DFT results

| compound | space group | experimental value | theory | remark | formation enthalpy [eV atom⁻¹] |
|---|---|---|---|---|---|
| Cu3Se2 | R32 | Cu3Se2 (P-421m): formation enthalpy -96.8 kJ/mol, or -0.20065 eV/atom (298 K) | PBEsol | - | -0.10 |
| monoclinic CrCl3 | - | formation enthalpy -136.2 kcal/mol (violet form) | PBE+U | - | -1.44 |
| GaInO3 | R3m | - | SCAN | - | -1.63 |
| CaEuCl4 | Cmmm, orthorhombic | - | r2SCAN+rVV10 | - | -2.77 |
| ErPSe4 | P-1, triclinic | - | r2SCAN+D4 | - | -0.98 |
| RaSe2 | C2/c, monoclinic | - | r²SCAN | - | -1.55 |
| HfMoCo2Si2 | Pmc2_1, orthorhombic | - | r2SCAN+rVV10 | - | -0.66 |
| CoGaSn | F-43m, cubic | - | r²SCAN | - | 0.00 |
| TiAg2Al | P4/mmm | - | LDA | doubtful: it includes the strain energy of another functional's geometry | -0.05 |
| Ba12P6N | R-3 | - | r2SCAN+rVV10 | - | -1.03 |
| As4TeO7 | P-1, triclinic | - | rev-vdW-DF2 | - | -1.01 |
| SrO4 | P2/m, monoclinic | - | rVV10 | - | -1.14 |